evGW@r2SCAN predicts that CaPb2Hf3O9 [Cmmm, #65] (at 1.5 GPa) has a calculated direct band gap of 4.238 eV.
HSE06 predicts that AgAuSc2O4 [Pbcm, #57] has a calculated smallest direct band-gap energy E_g,dir of 3.40 eV and a calculated band gap with SOC of 3.22 eV.
r2SCAN+rVV10 predicts that Ba2Pd12Bi7 [P-3, #147] has a mean atomic volume of 21.8 Å3/atom.
r2SCAN+rVV10 gives Li2Sn(OH)6·2H2O [P21/c, #14] a square root of the per-axis mean-square displacement (MSD) of Li at 298 K of 0.120 Å, a square root of the per-axis mean-square displacement (MSD) of Sn at 298 K of 0.087 Å, a square root of the per-axis mean-square displacement (MSD) of O at 298 K of 0.111 Å and a square root of the per-axis mean-square displacement (MSD) of H at 298 K of 0.156 Å.
HSE06 with spin–orbit coupling gives electrons in HgTe [F-43m] a Seebeck coefficient S at T = 600 K and doping concentration 1e+18 cm⁻³ of -66 uV/K and a Seebeck coefficient S at T = 600 K and doping concentration 1e+19 cm⁻³ of -82 uV/K.
LDA predicts that the (010) surface of HgZnSSe [Pm] (10.1 Å film) (remark: doubtful: it includes the strain energy of another functional's geometry) has a surface energy per unit area of 0.40 J/m².
r²SCAN gives LaNiRhSn2 [P4/nmm, #129] a calculated band gap with SOC of 0.00 eV.
r2SCAN+rVV10 predicts that K2CdSb(SH)S3 [P-1, #2] has a formation energy per atom of -0.88 eV per atom.